crystal; space group; functional; result
As4In6PSb; P3m1, No. 156; GFN1-xTB (tight binding); "volume of the conventional unit cell 345.3 Å³; number of formula units Z 1"
Sc2TlInSe4; P2/m; MACE-MPA-0 (machine-learned potential); volume of the conventional unit cell (Z = 1) 210.4 Å³